First-principles data

4H-Ag in P6$_{3}$/mmc, no. 194, (0001)-plane biaxial strain: +2%, cell clamped out of plane by hybrid DFT (HSE06) (remark: doubtful) => energy relative to the unstrained cell 8.644 meV/atom
rhombohedral AlNa$_{4}$S$_{8}$Sc$_{3}$ in R-3m, no. 166 by DFT (r2SCAN) => energy above hull 31 meV/atom, cohesive energy 4.56 eV/atom, density 2.70 g/cm³
rhombohedral As$_{2}$CaGa$_{2}$O$_{7}$ (0001) surface in R32, no. 155, outermost layer half a layer of Ca, subsurface 3 O, from the bulk band edges by hybrid DFT (HSE06) => surface electron affinity 0.24 eV
SrNi2Ir in R-3m by r2SCAN with spin–orbit coupling => orbital moments (spins along a, Ni) 0.008 μB